crystal & space group & functional & result \\
\hline
NiPdS2 & No. 47 & PBE & V/N 17.6 Å³/atom \\
PtBr2 & No. 58 & HSE06 & calculated energy gap 2.02 eV \\